Computed values

GeNi3Te2, 2D form, bilayer, 0° twist, Te atop Te by rVV10 => calculated bandgap 0.0 eV
Ruddlesden-Popper Ca4O10Ti3 by r²SCAN => frequency of the strongest Raman-active phonon 133 cm⁻¹, percentage contribution of the strongest mode to the total integrated Raman intensity 16, absolute Raman efficiency of the dominant peak 330 ×10⁻⁹ per cm per sr, Raman scattering efficiency dS/dΩ summed over all modes 2100 ×10⁻⁹ per cm per sr, average electronic dielectric constant 5.07
ZrB2/AlGaAs2(001) by r²SCAN => interface energy E_int 1.32 J m⁻²
Cd2Ce [P6/mmm, No. 191] by r²SCAN => net magnetization 0.5 μB per atom
Hf2SbSe2 [R-3m, No. 166] by r2SCAN+rVV10 => imaginary part of the interband dielectric function at 0.5 eV 8.9, imaginary part of the interband dielectric function at 0.75 eV 23, imaginary part of the interband dielectric function at 1 eV 16, imaginary part of the interband dielectric function at 1.25 eV 10, imaginary part of the interband dielectric function at 1.5 eV 9.1, imaginary part of the interband dielectric function at 2 eV 7.4
MgNi2Ga5 [Immm] by r²SCAN => product of resistivity and electron mean free path along the least favourable axis 13.9 ×10⁻¹⁶ Ω m²
CdClF6P [P1, No. 1] by r2SCAN+rVV10 => calculated bandgap 4.0 eV
K3CrBrF6 [Pbam] by r2SCAN+U => mean atoms-in-molecules (AIM) charge on K 0.89 e, mean atoms-in-molecules (AIM) charge on Cr 2.32 e, mean atoms-in-molecules (AIM) charge on Br -0.78 e, mean atoms-in-molecules (AIM) charge on F -0.70 e